DFT results

Compound  Space group  Case  Functional  Result
PtAg6F12  R-3, no. 148  (11-20) surface, terminated by Ag over F, F, Ag and 2 F  DFT (r2SCAN)  out-of-plane displacement of outer silver atoms (positive away from the slab centre) -1.11 Å
Sn7Cs8TeI8O48  P3, no. 143  -  DFT (r2SCAN)  magnetization M 0.0 Bohr magnetons per atom